Simulation summary

When scandium molybdenum nitride (Sc2MoN) (P4/nmm, no. 129) is calculated with r²SCAN, the formation enthalpy is -1.09 eV atom⁻¹. When VMo3 intermetallic (Fm-3m, no. 225) is calculated with r²SCAN, the majority-minus-minority spin polarisation of the current is 0.00 %, the smallest unscreened plasma frequency for any polarisation direction is 7.31 eV, the ħω_p (largest principal component) is 7.31 eV, the ρλ product is 7.7 10⁻¹⁶ Ω m², the resistivity–mean free path product along the most favorable axis is 7.7 10⁻¹⁶ Ω m² and the resistivity times electron mean free path along the axis where the product is largest is 7.7 10⁻¹⁶ Ω m². When the (110) surface of chromium rhodium nitride (Cr3RhN) (Pm-3m, no. 221) (terminated by half a layer of Cr, with CrRhN beneath) is calculated with r²SCAN, the mean in-plane tensile surface stress is 1.4 N/m. When Zn2CoTeO6 (C2/c, no. 15) is calculated with r2SCAN+U, the cell volume per atom is 11.5 A^3/atom. We ran r2SCAN+rVV10 on Cs2Sc2ZrS6 (C2/m) and found that its 46 component of the elastic stiffness tensor in Voigt notation is 7.6 GPa. We ran r²SCAN on La4Fe2Sn5 intermetallic (P-1, no. 2) and found that its calculated density is 6.96 g/cc. When FeCoNiAl intermetallic (F-43m, no. 216) is calculated with r²SCAN, the magnetization is 1.33 T and the P(EF) is -39 %. We ran AM05 on VMo2Mn intermetallic (F-43m, no. 216) and found that its cell volume per atom is 13.4 A^3/atom. We ran HSE06+SOC on the AlSb/ZnTe heterojunction, coherently strained to (110)-oriented Hg0.25Cd0.75Se and found that its VBO (AlSb − ZnTe) is 0.427 eV, its computed energy gap of AlSb is 1.473 eV and its computed energy gap of ZnTe is 1.917 eV. When orthorhombic CaHfO3 (Pnma) (gap: HSE06, wavelength: 589, thickness: 500) is calculated with r2SCAN with independent particles and HSE06's gap, at 589 nm, the refractive index n at 589 nm (below the direct band gap) is 1.99 and the refractive-index anisotropy Δn at 589 nm (when below the direct energy gap) is 0.016. When titanium aluminum nitride (Ti3AlN) (Cmcm, no. 63) is calculated with r²SCAN, the R(450 nm) is 48 %, the R(550 nm) is 50 %, the R(633 nm) is 52 % and the R(650 nm) is 53 %. When hexagonal Cd(0001) deposited on orthorhombic BaAg2(011) is calculated with r2SCAN+rVV10, the work per unit area to separate the interface into two free surfaces is 1.17 J/m², the shortest interatomic distance across the interface is 2.80 Å and the contact potential difference is 1.62 eV. We ran HSE on cadmium zinc selenide (Cd5ZnSe6) (P3m1, no. 156) and found that its computed band gap Eg is 1.54 eV. When lutetium bismuth tantalum oxide (LuBi3Ta12O36) (Cm, no. 8) is calculated with r2SCANh, the computed band gap Eg is 4.27 eV. When Ca2CdTeO6 (P21/c, no. 14) is calculated with r²SCAN, the clamped-ion dielectric permittivity ε(∞) is 3.83, the ionic dielectric constant is 11.2, the index of refraction is 1.96, the refractive index anisotropy (Δn) is 0.022, the sub-gap reflectivity R is 0.105 and the optical polarizability is 14.8 Å³ per formula unit. When Ba2Mg12Al7 intermetallic (P-3, no. 147) is calculated with r²SCAN, the partial DOS of Ba 5d states at EF per eV and Ba atom is 0.57 and the partial DOS of Al 3p states at EF per eV and Al atom is 0.92.